Tb$_{3}$Ni$_{13}$B$_{2}$ [P6/mmm, No. 191]
functional: r2SCAN+rVV10
modulus of elasticity in shear: 86 GPa
Young's modulus: 222 GPa

Zr$_{6}$ZnGa [P4/mmm, No. 123]
functional: r²SCAN
ħω_p (intraband, unscreened): 3.78 eV
lowest plasmon energy ħω_pl: 10.50 eV
quasi-static Q$_{LSPR}$ (−ε$_{1}$/ε$_{2}$) at 633 nm: 0.19
solar absorptance of an opaque sample: 37 %
light transmittance τ$_{v}$ of a 10 nm layer: 22 %
spectral width of the hyperbolic regime: 0.00 eV

MgAl$_{2}$O$_{4}$ [Cmcm, No. 63], +0.75% uniaxial strain along [100]
functional: r2SCAN+D3(BJ)-ATM
mean electronic dielectric constant ε$_{∞}$: 3.095
n$_{∞}$ (orientational average): 1.759
experiment: unstrained MgAl2O4 (Fd-3m): electronic permittivity = 3 (square of refractive index), refractive index = 1.72 (mean index)

BaY2O4 [Pnma], O 1s core level, reference: IrO2, in space group 136
functional: r²SCAN
binding energy with respect to the top of the valence band: 527.37 eV
core-level shift: -2.63 eV
initial-state CLS: -4.14 eV
screening contribution to ΔE$_{B}$: 1.51 eV